Formula	Symmetry	Case	Method	Remark	Highest Γ-point phonon frequency [cm⁻¹]
MgMoO4	P21/c	-	DFT-r2SCAN	without LO-TO splitting	1017
Mg₃Y₄Fe₂	P2/m	-	MACE-MPA-0 (machine-learned potential)	without LO-TO splitting	247
CoTe₆O₁₃	P-1	-	r2SCAN+U	without LO-TO splitting	782
SnGeSe₄	C2/m	-	DFT (LDA)	without LO-TO splitting	260
LiHP₂O₆	C2/c	-	DFT-r2SCAN	has imaginary modes; without LO-TO splitting	1356
LiCa2AgBr6	R3	+1.5% uniaxial strain along [1-100]	DFT-PBEsol	without LO-TO splitting	235
Ti₂MoAl₅	Pmmm	-	HSE12s	without LO-TO splitting	371
BeZn₄S₄Te	R3m	-3.6% uniaxial strain along [11-20], other dimensions held	DFT-HSE06	without LO-TO splitting	613
Ag₂HgSiTe₂Se₂	C2	-	r2SCAN+rVV10	without LO-TO splitting	413
CsSrInBr₆	P312	-	DFT-r2SCAN	without LO-TO splitting	180
MnBO₃	C2/c	-	r2SCAN+U	without LO-TO splitting	1274
CsSrTlI₆	P312	-	DFT-r2SCAN	without LO-TO splitting	130
MgHgTe₂	P-4m2	+0.5% biaxial strain in the (001) plane	vdW-DF3-opt1	without LO-TO splitting	245
Nb5Pt	C2/m	-	DFT-PBEsol	without LO-TO splitting	243
B₄N₂PAs	P3m1	at 6 GPa	HISS	without LO-TO splitting	1128
Ba₂FeInO₅	Cmc2₁	-	r2SCAN+U	without LO-TO splitting	674